{"compound": "carbon dioxide", "space_group": "P42/mnm", "method": "r2SCAN+rVV10", "conventional cell volume (6 atoms) [Å³]": 80.94, "volume per atom [Å³]": 13.49}